Computed values

Crystal & Space group & Functional & Result \\
\hline
half-Heusler ScPdBi & - & r2SCAN shifted to the HSE06 gap & optical absorption coefficient for vertical transitions at a wavelength of 589 nm 43 per μm; theoretical maximum power conversion efficiency of a 0.5 μm thick solar cell from direct absorption 6.4 % \\
cubic K$_{4}$GdNp$_{3}$O$_{12}$ & #229 & r2SCAN shifted to the HSE06 gap & optical absorption coefficient for vertical transitions at a wavelength of 589 nm 0.00 per μm \\
AlMo4Te4Se4 & F-43m & r2SCAN shifted to the HSE06 gap & optical absorption coefficient for vertical transitions at a wavelength of 589 nm 3.4 per μm; theoretical maximum power conversion efficiency of a 0.5 μm thick solar cell from direct absorption 19.6 % \\
half-Heusler ScRhTe & - & r2SCAN shifted to the HSE06 gap & optical absorption coefficient for vertical transitions at a wavelength of 589 nm 23 per μm; theoretical maximum power conversion efficiency of a 0.5 μm thick solar cell from direct absorption 30.7 % \\
cubic Pb$_{2}$Eu$_{2}$O$_{7}$ & #227 & r2SCAN shifted to the HSE06 gap & optical absorption coefficient for vertical transitions at a wavelength of 589 nm 0.00 per μm; theoretical maximum power conversion efficiency of a 0.5 μm thick solar cell from direct absorption 12.9 % \\
Y$_{2}$Ru$_{2}$O$_{7}$ pyrochlore & - & r2SCAN shifted to the HSE06 gap & optical absorption coefficient for vertical transitions at a wavelength of 589 nm 10 per μm; theoretical maximum power conversion efficiency of a 0.5 μm thick solar cell from direct absorption 21.3 % \\
cubic perovskite RbPbCl3 & Pm-3m & r2SCAN+rVV10 shifted to the HSE06 gap & optical absorption coefficient for vertical transitions at a wavelength of 589 nm 0.00 per μm; theoretical maximum power conversion efficiency of a 0.5 μm thick solar cell from direct absorption 9.0 % \\
cubic Rb$_{2}$TaBr$_{6}$ & #225 & r2SCAN+rVV10 shifted to the HSE06 gap & optical absorption coefficient for vertical transitions at a wavelength of 589 nm 0.00 per μm; theoretical maximum power conversion efficiency of a 0.5 μm thick solar cell from direct absorption 9.6 % \\
cubic BeCr$_{2}$Se$_{4}$ & #227 & r2SCAN shifted to the HSE06 gap & optical absorption coefficient for vertical transitions at a wavelength of 589 nm 3.5 per μm; theoretical maximum power conversion efficiency of a 0.5 μm thick solar cell from direct absorption 18.2 % \\